La2PbTiO6 [R-3]
functional: PBEsol
conventional cell volume (hexagonal axes, Z = 3): 441.9 Å³

RbTlW2O8 [C2/c]
functional: r²SCANh
cell volume: 639.4 Å³
number of atoms in the cell: 48

Mn3As [P4/nmm]
functional: r²SCAN+rVV10
volume of the conventional unit cell: 241.9 Å³
number of formula units Z: 4

VIO5 [P21]
functional: r²SCAN+D4
volume of the conventional unit cell: 187.7 Å³
number of formula units Z: 2

matlockite-type SrFCl [P4/nmm]
functional: PET-OMAD-S+D3(BJ) (machine-learned potential)
cell volume V (6 atoms): 111.7 Å³
volume per atom: 18.61 Å³

TiTlSn [P2_1/m]
functional: PET-OMat-S (machine-learned potential)
cell volume: 148.2 Å³
number of formula units Z: 2
volume per atom: 24.70 Å³

LaAg4 [I4/mmm]
functional: MS-B86bl
unit-cell volume (Z = 2): 217.8 Å³
volume per atom: 21.78 Å³

Fr2NbSeCl5 [I4mm]
functional: r²SCAN
unit cell volume (Z = 2): 604.7 Å³

Y2AsO2 [I4/mmm]
functional: optB88-vdW
unit cell volume: 182.4 Å³
number of formula units Z: 2

KSn2I8 [C2/m]
functional: r²SCAN+rVV10
volume of the unit cell (Z = 2): 1038 Å³

Ga3AlN4 [P3m1]
functional: GFN1-xTB (tight binding)
unit cell volume: 102.5 Å³
number of atoms in the cell: 8

KNbO3 [Pm-3m]
functional: SCAN
unit-cell volume (Z = 1): 63.56 Å³